compound	space group	functional	remark	result
MnIr₂Ni₆	#2	vdW-DF-C09	not the ground state	magnetic moment 3.78 μB per formula unit
LaNiO₂	#123	optB86b-vdW	in its own antiferromagnetic order	net moment per formula unit 0.00 μB
Sc8Co2Al	C2/m	r2SCAN	-	magnetic moment 0.00 μB per formula unit
Zr₁₂Sn₃VO₃₂	#121	r2SCAN	the magnetic order is undecided	magnetic moment 1.00 μB/formula unit